MgSe0.5S0.5/Mg0.25Zn0.75Se (substrate: InP(001)) by HSE06 + spin-orbit coupling -> conduction-band offset (Mg0.25Zn0.75Se minus MgSe0.5S0.5) -0.525 eV, valence-band offset (MgSe0.5S0.5 minus Mg0.25Zn0.75Se) -0.922 eV, calculated energy gap of MgSe0.5S0.5 3.788 eV, calculated energy gap of Mg0.25Zn0.75Se 2.341 eV
orthorhombic La2Pt5Ga4 in Fmmm by r2SCAN meta-GGA -> heat of formation -0.98 eV per atom
hexagonal VMo3Ru4 in P-6m2 by MACE-MPA-0 (machine-learned potential) -> bulk modulus 253 GPa
triclinic Li2AlVO4 in P-1 by r2SCAN+U shifted to the HSE06 gap -> absorption threshold for vertical transitions at α = 1 μm⁻¹ 3.01 eV, calculated absorption onset energy minus bandgap 0.06 eV, absorption threshold for vertical transitions at α = 10 μm⁻¹ 3.01 eV, α_direct at λ = 589 nm 0.00 per μm, ideal PCE at 0.5 μm absorber thickness (direct transitions only) 4.1 %